First-principles data

Q: What does r²SCAN give for CaBe2Ge2-type Ni2LaAs2?
A: The band centre from the Fermi level (filled shells, As 4s) is -11.64 eV, the electrons per atom (filled shells, As 4p) is 3.6 and the band centre from the Fermi level (filled shells, As 4p) is -4.05 eV.

Task: estimate the r²SCAN+rVV10 with HSE06 band edges result for cubic AgBr (100) on an orthorhombic Zn2SnO4 (010) [spinel (110)] substrate, coincidence cell 2.
Answer: valence offset (film less substrate) 1.25 eV and conduction offset (film less substrate) 0.382 eV

Q: What does r²SCAN give for MgAl2SnSb4 (I-4)?
A: The formation energy is -0.23 eV per atom.

Task: estimate the r²SCAN result for Sr3U4N9 (R3).
Answer: magnetisation 0.044 T

Q: What does r²SCAN give for Sc3Si2 (P4/mbm)?
A: The field gradient Vzz (Si) is 2.58 ×10²¹ V/m² and the field gradient's asymmetry (Si) is 0.39.

Task: estimate the r²SCAN and PBEsol+U result for AgCrTiS4 (Cm).
Answer: static dielectric constant 60.9

Task: estimate the r²SCAN result for a nitrogen–vacancy defect pair (NO–VLa) in A-type La2O3 (remark: N_O–v_La(+4) may not be converged; N_O(+4) may not be converged; the host may rearrange around v_La(0)).
Answer: binding energy (positive if they attract) (N_O(+4) + v_La(0) → N_O–v_La(+4)) 5.05 eV

Task: estimate the DD-r²SCANH with spin-orbit coupling result for K2Ge2O5 (C2/c).
Answer: excess of the least direct gap over the band gap by DD-r2SCANH 0.00 eV

Q: What does rMS-RPBEl give for L12 Ru3Nb (-1.6% (111) biaxial strain)?
A: The computed band gap is 0.00 eV.
In the lab, unstrained Ru3Nb (phase not stated) shows a band gap of 0 eV (a metal, no gap).

Q: What does r²SCAN+U give for CrCuO4 (Cmcm)?
A: The bulk modulus is 82 GPa.

Q: What does HSE give for a carbon vacancy (VC) in LiB13C2 (Imma)?
A: The transition level above valence band (+2/+1) is 0.06 eV, the transition level below conduction band (+2/+1) is 3.33 eV, the transition level above valence band (+1/0) is 0.39 eV, the transition level below conduction band (+1/0) is 3.01 eV, the transition level above valence band (0/-1) is 1.30 eV and the transition level below conduction band (0/-1) is 2.09 eV.

Q: What does G0W0 from r²SCAN, with spin-orbit coupling where it matters, averaged at 300 K, over all directions give for YCa3Ge2SbTeO14 (Pmna) (start: r²SCAN, carriers: holes)?
A: The mean hole mass by G0W0 is 2.23 mₑ.

Q: What does r²SCAN give for NbTaCAs (P63mc)?
A: The elastic constant (C11) is 361 GPa, the elastic constant (C12) is 124 GPa, the elastic constant (C13) is 165 GPa, the elastic constant (C33) is 391 GPa and the elastic constant (C44) is 177 GPa.

Q: What does r²SCAN give for Mg(NO3)2 (Pa-3)?
A: The electron effective mass is 31.00 electron masses.

Task: estimate the MACE-MPA-0 (machine-learned potential) result for SnAgHf (P63mc).
Answer: lowest optical phonon at the zone centre (negative if imaginary) 75.31 cm⁻¹

Task: estimate the r²SCAN result for BSi2P (I-42d).
Answer: formation energy -0.21 eV per atom

Task: estimate the r²SCAN result for PdWHf2 (P4/mmm).
Answer: interband ε2 (0.5 eV) 55, interband ε2 (0.75 eV) 46, interband ε2 (1 eV) 31, interband ε2 (1.25 eV) 26, interband ε2 (1.5 eV) 20 and interband ε2 (2 eV) 21

Task: estimate the r²SCAN result for WAl3 (C2/m).
Answer: mean Bader charge (W) -3.67 e and mean Bader charge (Al) 1.22 e

Task: estimate the r²SCAN result for Eu5Cr2O12 (C2/m).
Answer: states at the Fermi level per eV per atom of its element (Eu 5d) 0.025, states at the Fermi level per eV per atom of its element (Eu 4f) 0.42, states at the Fermi level per eV per atom of its element (Cr 3d) 0.75 and states at the Fermi level per eV per atom of its element (O 2p) 0.10

Q: What does r²SCAN give for Al9PdSr (P63/mmc)?
A: The mean Bader charge (Sr) is 1.33 e, the mean Bader charge (Pd) is -4.07 e and the mean Bader charge (Al) is 0.30 e.

Q: What does r²SCAN give for the (10-10) surface of LaZnSn (P63/mmc) (ending in half a plane of La over ZnSn)?
A: The tensile surface stress averaged over directions is 0.8 N/m.

Q: What does HSE give for a silicon–hydrogen defect pair (Si_Ge–H_i) in α-quartz GeO2?
A: The net spin moment (charge +1) is 0 μB.

Q: What does r²SCAN+rVV10 give for C12H5Cl2F4Hg2NO2 (P21)?
A: The volume is 12.9 Å³ per atom.

Task: estimate the GGA-PBEsol result for Co6TiZr2Sc3 (Cmmm).
Answer: lowest optical phonon at the zone centre (negative if imaginary) 105.2 cm⁻¹

Task: estimate the r²SCAN result for Al8Pd4Sr (I4/mmm).
Answer: states at the Fermi level 0.25 per eV per atom

Task: estimate the r²SCAN+rVV10 result for Pb2SCl2 (P-3m1).
Answer: band centre from the valence band top (filled shells, Cl 3p) -2.60 eV

Q: What does r²SCAN give for Ag5Au3S4 (P1)?
A: The electron density of states mass is 0.69 m_e, the effective density of conduction states at 300 K is 1.4e+19 per cm³, the distance to the next conduction band is 0.15 eV, the hole mass is 1.5 m_e, the hole density of states mass is 2.4 m_e and the effective density of valence states at 300 K is 9.5e+19 per cm³.

Q: What does WC give for ordered SnPbS1.5Se0.5 (Pmmm) (remark: doubtful: it includes the strain energy of another functional's geometry)?
A: The energy of mixing from Pb4S3Se and Sn4S3Se in the Pmmm structure is 10.95 meV/atom.

Q: What does r²SCAN give for AgPtBa4 (P4/mmm)?
A: The absorption of a small sphere in water (400 to 700 nm) is 34 μm²/μm³ and the absorption of a small sphere in water (700 to 1350 nm) is 7.4 μm²/μm³.

Q: What does r²SCAN+rVV10 give for GaSb3Se4Te2 (R3m) (+1.6% biaxial strain parallel to (0001), zero out-of-plane strain)?
A: The lowest optical phonon at the zone centre (negative if imaginary) is -31.81 cm⁻¹.

Task: estimate the r²SCAN+U result for MnK2Cl6 (Fm-3m).
Answer: mean field temperature 7.5 K, Curie Weiss temperature -22 K, magnon bandwidth 2.6 meV and fastest magnon speed 1.9 km/s
Experimentally, it has a Curie-Weiss temperature of -30 K (K2PtCl6 type, powder, fit 63 to 295 K, magnetic susceptibility).

Task: estimate the r²SCAN result for Sn9Ni4Mg11 (Cmmm).
Answer: formation energy -0.15 eV per atom